Calculations on Tl3U3SnS8 (R-3m) with r²SCAN+rVV10 yield a cell volume V (hexagonal axes, Z = 3) of 1262 Å³. With BEEF-vdW, we obtain for hexagonal InGaO3 (P6_3/mmc) a cell volume V (10 atoms) of 121.0 Å³. Calculations on Hf2Zr2Se7Te (Cm) with rVV10 yield a cell volume V of 640.1 Å³, a number of formula units Z of 2 and a volume per atom of 26.67 Å³. Calculations on Mn2CoIn (F-43m) with SevenNet-l3i5 (machine-learned potential) yield a cell volume V of 236.0 Å³ and a number of formula units Z of 4.